DFT-r2SCAN predicts that titanium indium antimonide (Ti8In2Sb) in #12 has a per-atom electron population of the occupied Sb(5s) states of 1.5, a normalized first moment of the occupied Sb 5s projected density of states about EF of -10.79 eV, a per-atom electron population of the occupied Sb(5p) states of 3.8 and a normalized first moment of the occupied Sb 5p projected density of states about EF of -4.21 eV. DFT-r2SCAN gives La2Pd6Si in Immm a per-atom electron population of the occupied Si(3p) states of 3.0 and a normalized first moment of the occupied Si 3p projected density of states about EF of -3.75 eV. r2SCAN+rVV10 predicts that Ba2AsTe5 in #8 has a per-atom electron population of the occupied Te(5s) states of 1.9, a normalized first moment of the occupied Te 5s projected density of states about EF of -11.06 eV, a per-atom electron population of the occupied Te(5p) states of 4.6 and a normalized first moment of the occupied Te 5p projected density of states about EF of -2.61 eV. DFT-r2SCAN gives hafnium palladium copper phosphide (Hf4PdCuP2) in #6 a per-atom electron population of the occupied Hf(5d) states of 3.1, a normalized first moment of the occupied Hf 5d projected density of states about EF of -2.45 eV, a per-atom electron population of the occupied Pd(4d) states of 9.0, a normalized first moment of the occupied Pd 4d projected density of states about EF of -4.33 eV, a per-atom electron population of the occupied Cu(3d) states of 9.6 and a normalized first moment of the occupied Cu 3d projected density of states about EF of -3.96 eV. DFT-r2SCAN predicts that sodium silver tin oxide (Na3AgSn2O6) in #12 has a per-atom electron population of the occupied O(2p) states of 5.1 and an occupied O 2p band centre relative to the VBM of -3.03 eV. DFT-r2SCAN gives zinc palladium platinum oxide (ZnPd2PtO6) in #65 a per-atom electron population of the occupied O(2p) states of 4.9 and a normalized first moment of the occupied O 2p projected density of states about EF of -4.84 eV. DFT-r2SCAN predicts that zinc thallium phosphide (Zn4TlP3) in #166 has a per-atom electron population of the occupied Zn(3d) states of 10, a normalized first moment of the occupied Zn 3d projected density of states about EF of -7.50 eV, a per-atom electron population of the occupied Tl(6s) states of 1.9, a normalized first moment of the occupied Tl 6s projected density of states about EF of -5.42 eV, a per-atom electron population of the occupied Tl(6p) states of 1.1 and a per-atom electron population of the occupied P(3p) states of 4.6. DFT-r2SCAN gives the Y-Sc-Ga compound Y3ScGa2 in #72 a per-atom electron population of the occupied Y(4d) states of 2.0, a normalized first moment of the occupied Y 4d projected density of states about EF of -1.44 eV, a per-atom electron population of the occupied Sc(3d) states of 1.8, a normalized first moment of the occupied Sc 3d projected density of states about EF of -1.21 eV, a per-atom electron population of the occupied Ga(4s) states of 1.2 and a normalized first moment of the occupied Ga 4s projected density of states about EF of -6.15 eV. DFT-r2SCAN predicts that lanthanum gold oxide (LaAuO3) in #57 has a per-atom electron population of the occupied La(5d) states of 1.1, an occupied La 5d band centre relative to the VBM of -2.88 eV, a per-atom electron population of the occupied La(4f) states of 0.2, an occupied La 4f band centre relative to the VBM of -1.66 eV, a per-atom electron population of the occupied Au(5d) states of 8.7 and an occupied Au 5d band centre relative to the VBM of -4.03 eV. r2SCAN+U+rVV10 gives cesium nickel rhodium bromide (CsNiRhBr6) in #149 a per-atom electron population of the occupied Cs(5p) states of 6.0, an occupied Cs 5p band centre relative to the VBM of -7.50 eV, a per-atom electron population of the occupied Ni(3d) states of 8.3, an occupied Ni 3d band centre relative to the VBM of -3.59 eV, a per-atom electron population of the occupied Rh(4d) states of 7.8 and an occupied Rh 4d band centre relative to the VBM of -1.89 eV. DFT-r2SCAN gives cadmium uranium oxide (CdUO4) in #166 a per-atom electron population of the occupied Cd(4d) states of 10, an occupied Cd 4d band centre relative to the VBM of -6.32 eV, a per-atom electron population of the occupied U(6d) states of 1.6, an occupied U 6d band centre relative to the VBM of -3.48 eV, a per-atom electron population of the occupied U(5f) states of 2.5 and an occupied U 5f band centre relative to the VBM of -1.60 eV. r2SCAN+rVV10 predicts that C4O2SCl4 in #15 has a per-atom electron population of the occupied Cl(3p) states of 4.9 and an occupied Cl 3p band centre relative to the VBM of -3.73 eV. r2SCAN+rVV10 gives WTa3Se2S6 in #44 a per-atom electron population of the occupied Ta(5d) states of 3.9, a per-atom electron population of the occupied W(5d) states of 4.8, a normalized first moment of the occupied W 5d projected density of states about EF of -3.17 eV, a per-atom electron population of the occupied Se(4p) states of 4.3, a normalized first moment of the occupied Se 4p projected density of states about EF of -2.85 eV and a per-atom electron population of the occupied S(3p) states of 4.4. DFT-r2SCAN predicts that InOF in #92 has a per-atom electron population of the occupied In(5s) states of 0.5, an occupied In 5s band centre relative to the VBM of -4.83 eV, a per-atom electron population of the occupied In(5p) states of 0.6, an occupied In 5p band centre relative to the VBM of -3.30 eV, a per-atom electron population of the occupied O(2p) states of 5.0 and an occupied O 2p band centre relative to the VBM of -1.51 eV. DFT-r2SCAN predicts that hafnium niobium boride (Hf3Nb2B6) in #65 has a per-atom electron population of the occupied Hf(5d) states of 3.0, a normalized first moment of the occupied Hf 5d projected density of states about EF of -2.85 eV, a per-atom electron population of the occupied Nb(4d) states of 4.1, a normalized first moment of the occupied Nb 4d projected density of states about EF of -2.46 eV, a per-atom electron population of the occupied B(2p) states of 2.5 and a normalized first moment of the occupied B 2p projected density of states about EF of -4.00 eV. DFT-r2SCAN predicts that CeNa2SbS4 in #10 has a per-atom electron population of the occupied Ce(5d) states of 1.8, a per-atom electron population of the occupied Ce(4f) states of 1.2, an occupied Ce 4f band centre relative to the VBM of -0.31 eV, a per-atom electron population of the occupied Sb(5s) states of 1.9, an occupied Sb 5s band centre relative to the VBM of -8.90 eV and a per-atom electron population of the occupied Sb(5p) states of 2.2. DFT-r2SCAN gives hafnium palladium germanide (Hf6PdGe2) in #189 a per-atom electron population of the occupied Hf(5d) states of 3.0, a normalized first moment of the occupied Hf 5d projected density of states about EF of -1.80 eV, a per-atom electron population of the occupied Pd(4d) states of 9.0, a normalized first moment of the occupied Pd 4d projected density of states about EF of -4.53 eV, a per-atom electron population of the occupied Ge(4s) states of 1.3 and a normalized first moment of the occupied Ge 4s projected density of states about EF of -8.97 eV. DFT-r2SCAN predicts that potassium tantalum oxide (KTaO3) in #221 has a per-atom electron population of the occupied K(3p) states of 6.0, an occupied K 3p band centre relative to the VBM of -11.13 eV, a per-atom electron population of the occupied Ta(5d) states of 2.3, an occupied Ta 5d band centre relative to the VBM of -3.66 eV, a per-atom electron population of the occupied O(2p) states of 5.0 and an occupied O 2p band centre relative to the VBM of -2.28 eV. r2SCAN+rVV10 predicts that C14H14O4 in P21 has a per-atom electron population of the occupied C(2p) states of 2.7, an occupied C 2p band centre relative to the VBM of -5.09 eV, a per-atom electron population of the occupied H(1s) states of 0.7, an occupied H 1s band centre relative to the VBM of -5.46 eV, a per-atom electron population of the occupied O(2p) states of 4.5 and an occupied O 2p band centre relative to the VBM of -3.81 eV. DFT-r2SCAN gives titanium cobalt germanide (Ti4Co7Ge6) in #229 a per-atom electron population of the occupied Ge(4p) states of 3.1 and a normalized first moment of the occupied Ge 4p projected density of states about EF of -4.17 eV. DFT-r2SCAN predicts that the Pd-Cu-Ag-Au compound Pd2Cu2AgAu2 in #12 has a per-atom electron population of the occupied Au(5d) states of 9.7 and a normalized first moment of the occupied Au 5d projected density of states about EF of -4.51 eV. DFT-r2SCAN gives La2MgGaN in P4/mmm a per-atom electron population of the occupied La(5d) states of 2.0, a normalized first moment of the occupied La 5d projected density of states about EF of -2.08 eV, a per-atom electron population of the occupied La(4f) states of 0.2, a normalized first moment of the occupied La 4f projected density of states about EF of -1.81 eV, a per-atom electron population of the occupied Ga(4s) states of 1.3 and a normalized first moment of the occupied Ga 4s projected density of states about EF of -5.66 eV. DFT-r2SCAN gives zinc chromium oxide (ZnCrO4) in #12 a per-atom electron population of the occupied Zn(3d) states of 9.9, an occupied Zn 3d band centre relative to the VBM of -4.25 eV, a per-atom electron population of the occupied Cr(3d) states of 3.9, an occupied Cr 3d band centre relative to the VBM of -3.85 eV, a per-atom electron population of the occupied O(2p) states of 4.8 and an occupied O 2p band centre relative to the VBM of -2.55 eV. DFT-r2SCAN predicts that Ba4Cu3Au in Pmm2 has a per-atom electron population of the occupied Ba(5p) states of 6.0, a normalized first moment of the occupied Ba 5p projected density of states about EF of -14.35 eV, a per-atom electron population of the occupied Cu(3d) states of 9.9, a normalized first moment of the occupied Cu 3d projected density of states about EF of -2.82 eV, a per-atom electron population of the occupied Au(5d) states of 9.8 and a normalized first moment of the occupied Au 5d projected density of states about EF of -4.80 eV. DFT-r2SCAN predicts that copper scandium sulfide (Cu2ScS3) in #12 has a per-atom electron population of the occupied Cu(3d) states of 9.6, a normalized first moment of the occupied Cu 3d projected density of states about EF of -2.35 eV, a per-atom electron population of the occupied Sc(3d) states of 1.7, a per-atom electron population of the occupied S(3p) states of 4.8 and a normalized first moment of the occupied S 3p projected density of states about EF of -3.18 eV. DFT-r2SCAN predicts that titanium vanadium sulfide (Ti3VS4) in #10 has a per-atom electron population of the occupied Ti(3d) states of 3.0, a normalized first moment of the occupied Ti 3d projected density of states about EF of -2.50 eV, a per-atom electron population of the occupied V(3d) states of 3.9, a normalized first moment of the occupied V 3d projected density of states about EF of -2.16 eV, a per-atom electron population of the occupied S(3p) states of 4.7 and a normalized first moment of the occupied S 3p projected density of states about EF of -5.42 eV. DFT-r2SCAN predicts that the Ba-Ag-In compound Ba2Ag2In in #12 has a per-atom electron population of the occupied Ba(5p) states of 6.0, a normalized first moment of the occupied Ba 5p projected density of states about EF of -14.35 eV, a per-atom electron population of the occupied Ag(4d) states of 9.9, a normalized first moment of the occupied Ag 4d projected density of states about EF of -4.91 eV, a per-atom electron population of the occupied In(5s) states of 1.6 and a normalized first moment of the occupied In 5s projected density of states about EF of -5.17 eV. r2SCAN+U predicts that vanadium tungsten oxide (VW4O12) in #69 has a per-atom electron population of the occupied V(3d) states of 3.1, a normalized first moment of the occupied V 3d projected density of states about EF of -3.57 eV, a per-atom electron population of the occupied W(5d) states of 3.2, a normalized first moment of the occupied W 5d projected density of states about EF of -6.14 eV, a per-atom electron population of the occupied O(2p) states of 4.9 and a normalized first moment of the occupied O 2p projected density of states about EF of -5.40 eV. DFT-r2SCAN gives the Gd-U-Ir compound GdUIr2 in #11 a per-atom electron population of the occupied Gd(5d) states of 2.0, a normalized first moment of the occupied Gd 5d projected density of states about EF of -2.54 eV, a per-atom electron population of the occupied Gd(4f) states of 7.1, a normalized first moment of the occupied Gd 4f projected density of states about EF of -5.02 eV, a per-atom electron population of the occupied U(6d) states of 2.9 and a normalized first moment of the occupied U 6d projected density of states about EF of -3.25 eV. r2SCAN+rVV10 predicts that Ba2SnSe2S2 in P21/m has a per-atom electron population of the occupied Ba(5p) states of 6.0, an occupied Ba 5p band centre relative to the VBM of -12.39 eV, a per-atom electron population of the occupied Sn(5s) states of 1.2, an occupied Sn 5s band centre relative to the VBM of -8.21 eV, a per-atom electron population of the occupied Sn(5p) states of 2.2 and a per-atom electron population of the occupied Se(4p) states of 5.0. DFT-r2SCAN gives the Sc-Ni-Sn compound ScNi4Sn in #216 a per-atom electron population of the occupied Sc(3d) states of 2.0, a normalized first moment of the occupied Sc 3d projected density of states about EF of -2.65 eV, a per-atom electron population of the occupied Ni(3d) states of 8.9, a normalized first moment of the occupied Ni 3d projected density of states about EF of -2.01 eV, a per-atom electron population of the occupied Sn(5s) states of 1.4 and a normalized first moment of the occupied Sn 5s projected density of states about EF of -8.64 eV. DFT-r2SCAN gives the La-Ag-Zn compound La2AgZn5 in #63 a per-atom electron population of the occupied Zn(3d) states of 10 and a normalized first moment of the occupied Zn 3d projected density of states about EF of -7.32 eV.